Computed values

| Compound | Symmetry | Theory | Volume of the conventional unit cell [Å³] | Number of formula units Z |
|---|---|---|---|---|
| K2PbO2 | P-1, No. 2 | r2SCAN | 450.0 | 4 |